Computed values

Sc3NiAl2 in P4/mmm
functional: r2SCAN meta-GGA
field gradient Vzz (Ni): -0.32 ×10²¹ V/m²
field gradient's asymmetry (Ni): 0.00
quadrupole coupling size (Ni): 1.27 MHz
highest NQR line (Ni): 0.635 MHz
field gradient Vzz (Al): -0.47 ×10²¹ V/m²
field gradient's asymmetry (Al): 0.00

RbLi2OsCl8 in P-1
functional: r²SCAN+rVV10
hole mass (along b): 2.8 m_e

La2YO3 in P-3m1
functional: r2SCAN meta-GGA
density: 7.19 g/cm³
energy above competing phases: 65 meV/atom
cohesive energy: 6.50 eV/atom
states at Fermi level: 0.48 per eV per atom

PbYInCl6 in P-31c
functional: HSE06 hybrid DFT
theoretical band gap: 4.32 eV

Ni5SiAs in P4/mmm
functional: DFT (PBEsol)
formation energy: -0.40 eV per atom

MAX-phase V2GaC, As_Ga, on 1 of 8 sublattice sites
functional: DFT-LDA
remark: doubtful: it includes the strain energy of another functional's geometry
substitution energy: 0.05 eV

K4V(CN)6 in P21/c
functional: r2SCAN meta-GGA
net magnetic moment: 0.09 μB per atom

Si0.125Ge0.8125Sn0.0625/AlAs on GaAs(110)
functional: HSE06 + SOC
hole barrier from the first layer into the second: 1.247 eV
theoretical first layer's gap: 0.712 eV
theoretical second layer's gap: 1.969 eV

LiBa3US6 in R-3c
functional: r²SCAN+rVV10
net magnetic moment: 0.00 μB per atom

Nb10Ga6N in P-31m
functional: r2SCAN meta-GGA
interband ε2 (0.5 eV): 56
interband ε2 (0.75 eV): 46
interband ε2 (1 eV): 38
interband ε2 (1.25 eV): 30
interband ε2 (1.5 eV): 28
interband ε2 (2 eV): 26

sillenite bismuth silicon oxide
functional: r2SCAN meta-GGA
highest polar longitudinal frequency: 881 cm-1

MoP2(010) with a NbAs(001) overlayer
functional: r²SCAN+rVV10
shortest distance across: 2.41 Å

SnGeSe2 in Pmc2_1
functional: r²SCAN+rVV10
volume: 25.3 Å³ per atom

β-tantalum oxynitride in P2_1/c, C_O
functional: HSE06 hybrid DFT
remark: further charges may be stable
transition level above valence band (+4/+2): 1.29 eV
transition level below conduction band (+4/+2): 1.86 eV
transition level above valence band (+2/-2): 2.17 eV
transition level below conduction band (+2/-2): 0.98 eV

TlUH2Br8 in P-1
functional: r²SCAN+rVV10
elastic constant (C24): -0.8 GPa
elastic constant (C25): 1.1 GPa
elastic constant (C26): -4.2 GPa
elastic constant (C34): -2.6 GPa
elastic constant (C35): -2.8 GPa
elastic constant (C36): 0.0 GPa

YZnIn5 in P4/mmm
functional: PET-OMAD-S (machine-learned potential)
lowest optical phonon at the zone centre (negative if imaginary): 54.10 cm⁻¹

CaGaSi in P6_3/mmc
functional: r2SCAN meta-GGA
interband ε2 (3 eV): 14
interband ε2 (5 eV): 7.6

LaYNi3 in Cmcm
functional: r2SCAN meta-GGA
volume: 19.4 Å³ per atom

Y4RuPd3 in P4/mmm
functional: r2SCAN meta-GGA
states at the Fermi level: 0.43 per eV per atom

Sc9Al3O2 in P-3m1
functional: r2SCAN meta-GGA
formation energy: -1.18 eV per atom

Ti3Fe2Ag in P4/mmm
functional: r2SCAN meta-GGA
colour CIELAB (L*): 76
colour CIELAB (a*): 3
colour CIELAB (b*): 0.00
colour CIELAB (C*): 3

Ag6ZnIn2 in P4_2/mnm
functional: r2SCAN meta-GGA
nearest neighbours (Ag–Zn): 2.85 Å
nearest neighbours (Ag–In): 2.90 Å

CeY2Pb7 in Cmmm
functional: r2SCAN meta-GGA
sizes of spin moments (with spin-orbit coupling, Ce): 1.00 μB
net spin moment (with spin-orbit coupling): 1.01 μB per formula unit

MnVF4 in P21/c, at 300 K
functional: r²SCAN+U
cubic forces at classical thermal displacements percent of harmonic: 23
four phonon percent of heat carrying phonons scattering: 14
tunnelling percent of conductivity: 7